{"formula": "YCo3Cu2", "sg": "P6/mmm", "case": "double counting: fixed, kelvin: 600", "xc": "PBEsol+DMFT at 600 K with a fixed double counting, paramagnetic", "calculated paramagnetic-phase band gap from dynamical mean-field theory [eV]": 0.0, "m*/m_band (DMFT)": 2.5, "DMFT electronic specific heat coefficient per formula unit [mJ/(mol K²)]": 103.9, "largest persistent on-site moment along one axis in the paramagnetic DMFT solution [Bohr magnetons]": 0.8, "maximum root-mean-square z component of the instantaneous local moment in DMFT [Bohr magnetons]": 1.59}
{"formula": "LiCuO2", "sg": "R-3m", "case": "double counting: following, kelvin: 600", "xc": "PBEsol+DMFT at 600 K, paramagnetic", "calculated paramagnetic-phase band gap from dynamical mean-field theory [eV]": 2.3, "largest persistent on-site moment along one axis in the paramagnetic DMFT solution [Bohr magnetons]": 1.6, "maximum root-mean-square z component of the instantaneous local moment in DMFT [Bohr magnetons]": 1.68}